Computed values

[r2SCAN+rVV10] CrAsSe4 [C2/m]: G = 15.9 GPa, Young's modulus (Y) = 41.6 GPa, Poisson's ratio = 0.31, density = 5.60 g/cm3, bulk modulus = 23.9 GPa, A_U = 6.3
[DFT (r2SCAN)] SnRhCuSe4 [Imma]: Cu root mean square displacement (1D RMSD) at 0 K = 0.051 angstrom, Rh root mean square displacement (1D RMSD) at 0 K = 0.033 angstrom, Sn root mean square displacement (1D RMSD) at 0 K = 0.037 angstrom, Se root mean square displacement (1D RMSD) at 0 K = 0.039 angstrom
[DFT (r2SCAN)] InRh2Si [Pmmn]: imaginary part of the interband dielectric function at 0.5 eV = 47, imaginary part of the interband dielectric function at 0.75 eV = 47, imaginary part of the interband dielectric function at 1 eV = 30, imaginary part of the interband dielectric function at 1.25 eV = 23, imaginary part of the interband dielectric function at 1.5 eV = 17, imaginary part of the interband dielectric function at 2 eV = 14
[GAM] AlNaH4 [Cmcm], on the lattice of NaGaH4: ε_s = 7.5
[DFT (r2SCAN)] AuScHfO5 [P21]: density = 8.51 g/cm3, cohesive energy of the solid = 6.16 eV/atom
[DFT (r2SCAN)] ZnIrB [P2_1/m]: EFG tensor eigenvalue V_zz for Zn = 7.94 ×10²¹ V/m², EFG asymmetry parameter η at the Zn site = 0.60, Zn quadrupolar coupling constant C_Q (absolute value) = 23.4 MHz, highest nuclear quadrupole resonance frequency of zinc = 6.62 MHz, EFG tensor eigenvalue V_zz for B = -0.90 ×10²¹ V/m²
[DFT (r2SCAN)] Ir [R-3m]: ΔH_f = 0.18 eV/atom
[DFT (r2SCAN)] Ge_Si at the NiSi(101)/Si(111) interface, 0.97×10¹⁴ per cm² (remark: an idealized interface; this method failed its lab check): solute segregation energy ΔE_seg referenced to a bulk-like site in Si = -0.03 eV, segregation energy E_seg from the NiSi interior = -0.47 eV, change in the conduction-band Schottky barrier with dopant segregation (doped − undoped) = 0.00 eV